Simulation summary

1. NaCaF3 [P63/mmc]: HSE06 ΔE_f -3.38 eV/atom